Computed values

We ran r2SCAN+rVV10 on the CuInTe<sub>2</sub>(110) (I-42d)/InAs(110) (F-43m) heterojunction and found that its valence offset (film less substrate) is 0.46 eV.